Simulation summary

[r2SCAN+rVV10 and r2SCAN] SO3 (sulphur trioxide) [P21/c]: electron Frohlich coupling = 2.22, electron polaron binding = 181 meV, electron polaron mass = 1.2 m_e, hole Frohlich coupling = 5.34, hole polaron binding = 460 meV, mean longitudinal polar phonon = 79 meV
[r2SCAN+rVV10] hexagonal TaB2(10-11)/MAX-phase Zr2InN(0001) junction: work of separation = 4.53 J/m², shortest distance across = 2.39 Å, contact potential = -0.0705 eV
[r2SCAN+rVV10] C17H13CuN3O6 [C2]: distance to the next valence band of its spin = 0.09 eV, distance to the valence top of the other spin = 0.08 eV
[HSE06] Ba2La2O5 [Pnma]: volume = 20.7 Å³/atom